Compound; Space group; Theory; Result
PbSi5C4Ge2; R3; r2SCAN; "conventional cell volume (hexagonal axes) 528.5 Å³; number of atoms in the cell 36"
WMoC (tungsten molybdenum carbide); P-3m1; r²SCAN+SOC; "conventional cell volume 74.99 Å³; number of formula units Z 2"
AgAuCdSiSe4; I-4; vdW-DF3-opt1; conventional cell volume (16 atoms) 403.8 Å³
SnTe3 (tin telluride); P4/mmm; WC; "conventional cell volume 124.2 Å³; number of atoms in the cell 4; volume per atom 31.06 Å³"
ZrCu5; F-43m; EAM (force field); conventional cell volume (Z = 4) 310.2 Å³
CdAlAsTe; R3m; LDA; "conventional cell volume (hexagonal axes) 326.0 Å³; number of formula units Z 3"
NaInSe2; P-3m1; r²SCAN+rVV10; "conventional cell volume (4 atoms) 95.12 Å³; volume per atom 23.78 Å³"
Be; P63/mmc; PBE; conventional cell volume (2 atoms) 16.04 Å³
Rb2PbZn2S4 (rubidium lead zinc sulfide); C2/m; r2SCAN; conventional cell volume (18 atoms) 473.6 Å³
ScLaBiFeO6; R3; PBEsol; conventional cell volume (hexagonal axes, 30 atoms) 383.3 Å³
Sn2Si2CGe3; Pmm2; HSE06; conventional cell volume (Z = 1) 170.3 Å³
MoV3S8 (molybdenum vanadium sulfide); C2/m; PBEsol; conventional cell volume (Z = 2) 375.2 Å³
TlGaI4; P21/c; r²SCAN+rVV10; conventional cell volume (24 atoms) 978.2 Å³
MgTiRhTl; F-43m; LDA; "conventional cell volume 259.0 Å³; number of formula units Z 4; volume per atom 16.18 Å³"
Mg6Pd4ZnCdSi4; Cm; r2SCAN; "conventional cell volume 539.3 Å³; number of formula units Z 2"
LaRhAs; P63/mmc; r2SCAN; conventional cell volume (Z = 2) 132.2 Å³